Computed values

Hf3S5 in P-1
functional: r2SCAN+rVV10
formation enthalpy: -1.8 eV per atom

Ga2SiTe in I-42d, negative charge carriers (e⁻)
functional: r2SCAN + spin-orbit coupling
remark: The undoped crystal's own electrons and holes change the coefficient by 10 μV/K or more up to 10¹⁸ per cm³ at 900 K, and the second set's often at heavier doping and lower temperature too. Those values hang on the gap, and on giving electrons and holes the same relaxation time. r2SCAN usually makes a gap too narrow. HSE06 gives these bands a gap of 1.28 eV
S at carrier concentration 1e+18 cm⁻³ and T = 900 K: -636 uV/K
S at carrier concentration 1e+19 cm⁻³ and T = 900 K: -504 uV/K
S at carrier concentration 1e+20 cm⁻³ and T = 900 K: -310 uV/K
S at carrier concentration 1e+21 cm⁻³ and T = 900 K: -138 uV/K

AgPS in Pnma, negative charge carriers (e⁻)
functional: HSE06 + spin-orbit coupling
S at carrier concentration 1e+18 cm⁻³ and T = 900 K: -487 uV/K
S at carrier concentration 1e+19 cm⁻³ and T = 900 K: -480 uV/K
S at carrier concentration 1e+20 cm⁻³ and T = 900 K: -285 uV/K
S at carrier concentration 1e+21 cm⁻³ and T = 900 K: -91 uV/K

ilmenite-type zinc metatitanate in R-3, evaluated at temperature T = 600 K
functional: r²SCAN
κ_L along a: 3.5 W m⁻¹ K⁻¹
lattice thermal conductivity κ_l in the b direction: 3.5 W m⁻¹ K⁻¹
phonon thermal conductivity parallel to c: 2.7 W m⁻¹ K⁻¹

Fd-3m MgCu2(100)/P4_2/nmc ZrO2(100), fit 3
functional: r2SCAN+rVV10
remark: this method failed a lab check: work of separation
separation work: 1.41 J/m²

BaAg2SiSe4 in I-42m
functional: HSE06 + spin-orbit coupling
S_a (undoped, 600 K): -407 uV/K
S_a (undoped, 900 K): -285 uV/K
intrinsic Seebeck coefficient along the c axis at 600 K: -431 uV/K
intrinsic Seebeck coefficient along the c axis at 900 K: -292 uV/K

Pt3Au2 in R-3m, start: r²SCAN
functional: G0W0@r2SCAN
G0W0 quasiparticle lifetime of electrons 2 eV above the Fermi level: 6.5 fs
mean free path for inelastic scattering of 2 eV electrons at the G0W0 level: 8.9 nm
inelastic lifetime τ of 2 eV holes in the G0W0 approximation: 3.2 fs
inelastic mean free path (IMFP) of 2 eV holes from G₀W₀: 1.2 nm
mean free path for inelastic scattering of 5 eV electrons at the G0W0 level: 2.77 nm

Sr2GaTaO6 in I4/m, Ga on Sr's site, in the growth that favours it most
functional: r2SCAN with HSE06 band edges
E_form (E_F at midgap): 2.41 eV

Ba2RuPtGa6 in R-3m, 99Ru Mössbauer spectrum
functional: r²SCAN
isomeric shift of ruthenium referred to Ru metal: -0.35 mm/s
Mössbauer quadrupole coupling of ruthenium: -0.08 mm/s
V_zz at the Ru nucleus: -1.08 ×10²¹ V/m²
electric field gradient asymmetry η at the ruthenium nucleus: 0.00

calcium phosphide in R-3c
functional: r²SCAN
bulk modulus B_0: 45 GPa

SrGeNb2O8 in C2/m, -3% biaxial strain in the (001) plane
functional: N12
minimum optical phonon frequency ω_min at the Γ point (imaginary modes negative): 51.05 1/cm

ScMg2Pt in Cmcm
functional: r²SCAN
atomic volume: 20 Å³/atom

MnPbTeO6 in P312, (11-20) slab, film thickness 5.1 Å
functional: HSE06
remark: not the ground state
calculated band gap: 2.7 eV

Ge3Sn6C in R3m, at 6 GPa
functional: HSEsol
density of electronic states g(E) within roughly 0.2 eV on either side of the Fermi level: 0.110 states/eV per atom

BaTa(BF4)F6 in P2/c
functional: r2SCAN + spin-orbit coupling
E_g (r2SCAN+SOC): 6.55 eV

CaBeB14 in Imma
functional: r2SCAN shifted to the HSE06 gap
calculated offset of the absorption onset above the band gap: 1.35 eV
absorption threshold for vertical transitions at α = 10 μm⁻¹: 3.33 eV
direct optical absorption coefficient α at λ = 589 nm: 0.0082 per μm
photovoltaic efficiency limit of a 0.5 μm film from direct optical transitions: 4.3 %